Pna21 ZnSiN2(010) on Cmc21 Si2N2O(110) by r²SCAN+rVV10 => W_sep 4.13 J/m², minimum interfacial distance 1.70 Å, interface dipole potential 0.115 eV
MgSe(100)/ScAlN2(010) [wurtzite (10-10)] interface by r²SCAN+rVV10 => W_sep 1.39 J/m², minimum interfacial distance 2.05 Å, interface dipole potential 0.92 eV
PdCu3(100)/BiOF(001) interface by r²SCAN+rVV10 (remark: this method failed a lab check: work of separation) => W_sep 1.08 J/m²
Ge(100)/Ba2SnO4(001) interface by r²SCAN+rVV10 => W_sep 1.43 J/m², minimum interfacial distance 2.00 Å, interface dipole potential 3.65 eV
film of Cu(001) on ζ-Fe2N-type W2C(101) by r²SCAN+rVV10 => W_sep 3.44 J/m², min(W_sep, 2γ_metal) 3.44 J/m², θc 45 degrees, interfacial separation 1.53 Å
Na2Te(111)/hexagonal BN(0001) interface by r²SCAN+rVV10 => W_sep 0.257 J/m², minimum interfacial distance 2.90 Å, interface dipole potential 0.212 eV
V2O5(001)/hexagonal CdSe(10-10) interface by r²SCAN+rVV10 => W_sep 0.25 J/m², minimum interfacial distance 2.33 Å, interface dipole potential 1.24 eV
Fm-3m Co2FeAl(110) on F-43m ZnS(110) by r²SCAN+rVV10 (remark: this method failed a lab check: work of separation) => W_sep 1.35 J/m²
Ti4O5(101)/Ti2Se(010) interface by r²SCAN+rVV10 => W_sep 2.90 J/m², minimum interfacial distance 2.09 Å, CPD -0.424 eV
film of TiAl(101) on Sr-terminated orthorhombic perovskite-type SrHfO3(101) by r²SCAN+rVV10 (remark: this method failed a lab check: a work of adhesion's change between two substrates) => W_sep 1.28 J/m², min(W_sep, 2γ_metal) 1.28 J/m², θc 112 degrees
Ag2GeS3(100)/CuAlS2(101) interface by r²SCAN+rVV10 => W_sep 0.464 J/m², minimum interfacial distance 2.21 Å, interface dipole potential -0.107 eV
Fm-3m BaO(100) on I-4 InPS4(100) by r²SCAN+rVV10 => W_sep 0.28 J/m², minimum interfacial distance 3.25 Å, interface dipole potential -1.81 eV
NaErS2(10-14)/InP(110) interface by r²SCAN+rVV10 => W_sep 0.644 J/m², minimum interfacial distance 2.69 Å, interface dipole potential -1.03 eV
Ta(110) on Sr-ended SrHfO3(010) (orthorhombic perovskite structure) by r²SCAN+rVV10 (remark: this method failed a lab check: a work of adhesion's change between two substrates) => W_sep 1.38 J/m², min(W_sep, 2γ_metal) 1.38 J/m², θc 121 degrees
As2Se3(010)/Sr3BiN(110) interface by r²SCAN+rVV10 => W_sep 0.946 J/m², minimum interfacial distance 1.75 Å, interface dipole potential 2.25 eV
Ru(0001)/TiAl(101) interface by r²SCAN+rVV10 => W_sep 5.04 J/m², minimum interfacial distance 2.36 Å, CPD 0.725 eV
cubic GaN(110)/BaSrTi2O6(100) [perovskite (110)] interface by r²SCAN+rVV10 => W_sep 1.87 J/m², minimum interfacial distance 1.88 Å, interface dipole potential 1.00 eV
F-43m InP(100) on P63/mmc CuAlO2(10-10) by r²SCAN+rVV10 => W_sep 0.731 J/m², minimum interfacial distance 2.14 Å, interface dipole potential 0.655 eV
tetragonal BaTiO3(100)/LaOF(001) interface by r²SCAN+rVV10 => W_sep 2.05 J/m², minimum interfacial distance 1.91 Å, interface dipole potential -1.08 eV
CaF2(110)/PrAlO3(10-14) interface by r²SCAN+rVV10 => W_sep 1.06 J/m², minimum interfacial distance 2.25 Å, interface dipole potential -1.90 eV
P-3m1 ZrS2(0001) on I-42d MgGeP2(110) by r²SCAN+rVV10 => W_sep 0.32 J/m², minimum interfacial distance 2.40 Å, interface dipole potential 0.24 eV
Sr2Si(100)/ZnSiO3(100) interface by r²SCAN+rVV10 => W_sep 2.69 J/m², minimum interfacial distance 2.35 Å
Al4CO4(110)/SrCaSi(100) interface by r²SCAN+rVV10 => W_sep 1.68 J/m², minimum interfacial distance 2.20 Å, interface dipole potential 1.77 eV
WN(0001)/YB6(111) interface by r²SCAN+rVV10 => W_sep 5.50 J/m², minimum interfacial distance 2.27 Å, CPD 0.98 eV
GeS(100)/SiSe2(100) interface by r²SCAN+rVV10 => W_sep 0.169 J/m², minimum interfacial distance 3.36 Å, interface dipole potential 0.111 eV
F-43m GaN(110) on P21/c LaTaO4(100) by r²SCAN+rVV10 => W_sep 1.20 J/m², minimum interfacial distance 1.95 Å, interface dipole potential 1.15 eV
Al(111)/NiAs(10-10) interface by r²SCAN+rVV10 => W_sep 1.76 J/m², minimum interfacial distance 2.48 Å, CPD -0.805 eV
2L-MgAl2Te4 by r²SCAN+rVV10 (remark: this method failed a lab check: work of separation) => work of separation W_sep 0.227 J/m²
Ca2SiO4(100)/AlAs(110) interface by r²SCAN+rVV10 => W_sep 0.64 J/m², minimum interfacial distance 1.82 Å, interface dipole potential -1.70 eV
CuInTe2(110)/SrAl4O7(001) interface by r²SCAN+rVV10 => W_sep 0.86 J/m², minimum interfacial distance 2.09 Å, interface dipole potential 0.70 eV
P-4m2 AlInP2(100) [zincblende (110)] on P42/mnm GeO2(110) by r²SCAN+rVV10 => W_sep 1.05 J/m², minimum interfacial distance 1.72 Å, interface dipole potential -1.15 eV
Ta5Ge3(110)/t-HfO2(100) interface by r²SCAN+rVV10 (remark: this method failed a lab check: work of separation) => W_sep 2.51 J/m²